Simulation summary

- monoclinic Ca2UO5 (calcium uranium oxide) (P2_1/c, monoclinic): r²SCAN C46 0.7 GPa